DFT results

| Compound | Symmetry | Case | Functional | Result |
|---|---|---|---|---|
| Ta6NiSn2 | P-62m | - | r²SCAN | energy above hull 95 meV/atom; cohesive energy 6.59 eV/atom; states at Fermi level 0.51 per eV per atom; unenhanced Sommerfeld coefficient 10.71 mJ/(mol K²); density 14.13 g/cm³; formation energy with spin-orbit coupling -0.055 eV/atom |
| ScCoPtGa(110) | F-43m, #216 | 8.7 Å film | PBEsol+DMFT | electronic heat capacity coefficient γ 10.004 mJ/(mol K²) |
| WPd4 | I4/m | - | PBEsol+DMFT | electronic heat capacity coefficient γ 9.725 mJ/(mol K²) |
| La9Mg2In | P4/mmm, #123 | - | r²SCAN | energy above hull 86 meV/atom; cohesive energy 3.53 eV/atom; states at Fermi level 1.10 per eV per atom; unenhanced Sommerfeld coefficient 31.2 mJ/(mol K²); density 5.80 g/cm³ |
| Mo2SeS3 | P-6m2, #187 | - | r2SCAN+rVV10 | vibrational entropy (50 K) 7.8 J/(mol K); vibrational entropy (100 K) 31.2 J/(mol K); vibrational entropy (200 K) 88.8 J/(mol K); vibrational entropy (298 K) 136.2 J/(mol K); vibrational entropy (600 K) 232.2 J/(mol K); vibrational entropy (1000 K) 306.6 J/(mol K) |
| Sr2ZnBiAs | Cmc21, #36 | - | r2SCAN+rVV10 | vibrational entropy (50 K) 37.5 J/(mol K); vibrational entropy (100 K) 94.0 J/(mol K); vibrational entropy (200 K) 170.5 J/(mol K); vibrational entropy (298 K) 218.0 J/(mol K); vibrational entropy (600 K) 304.0 J/(mol K); vibrational entropy (1000 K) 367.5 J/(mol K) |
| KSbS2 | C2/c, #15 | - | r2SCAN+rVV10 | isochoric heat capacity (50 K) 35.2 J/(mol K); isochoric heat capacity (100 K) 64.8 J/(mol K); isochoric heat capacity (200 K) 87.2 J/(mol K); isochoric heat capacity (298 K) 93.6 J/(mol K); isochoric heat capacity (600 K) 98.0 J/(mol K); isochoric heat capacity (1000 K) 99.2 J/(mol K) |
| Ag2AuAl | I4/mmm, #139 | - | r²SCAN | energy above hull 70 meV/atom; cohesive energy 3.33 eV/atom; states at Fermi level 0.25 per eV per atom; unenhanced Sommerfeld coefficient 2.40 mJ/(mol K²); density 10.98 g/cm³; formation energy with spin-orbit coupling -0.151 eV/atom |
| K2EuF6 | Immm, #71 | - | r²SCAN | isochoric heat capacity (50 K) 46.8 J/(mol K); isochoric heat capacity (100 K) 117.0 J/(mol K); isochoric heat capacity (200 K) 182.7 J/(mol K); isochoric heat capacity (298 K) 203.4 J/(mol K); isochoric heat capacity (600 K) 218.7 J/(mol K); isochoric heat capacity (1000 K) 222.3 J/(mol K) |
| Ag2CdVTe4 | I-42m, #121 | - | PBEsol+DMFT | electronic heat capacity coefficient γ 32.104 mJ/(mol K²) |
| Y2Rh3Cu | R-3m, #166 | - | PBEsol+DMFT | electronic heat capacity coefficient γ 12.552 mJ/(mol K²) |
| Ca2PdPt3 | R-3m | - | PBEsol+DMFT | electronic heat capacity coefficient γ 9.480 mJ/(mol K²) |
| SrSO3 | P21/m | - | r²SCAN | vibrational entropy (50 K) 8.5 J/(mol K); vibrational entropy (100 K) 32.0 J/(mol K); vibrational entropy (200 K) 75.5 J/(mol K); vibrational entropy (298 K) 109.0 J/(mol K); vibrational entropy (600 K) 180.5 J/(mol K); vibrational entropy (1000 K) 240.0 J/(mol K) |
| FeGa2Al6 | P-62m, #189 | - | r2SCAN, harmonic, at constant volume | harmonic heat capacity at 298 K by r2SCAN 203.4 J/(mol K) |
| NiSnSb | F-43m, #216 | - | PBEsol+DMFT | electronic heat capacity coefficient γ 4.818 mJ/(mol K²) |
| Pd5CuAu6 | Cmmm | - | r²SCAN | energy above hull 26 meV/atom; cohesive energy 3.84 eV/atom; states at Fermi level 0.29 per eV per atom; unenhanced Sommerfeld coefficient 8.3 mJ/(mol K²); density 15.35 g/cm³; formation energy with spin-orbit coupling -0.097 eV/atom |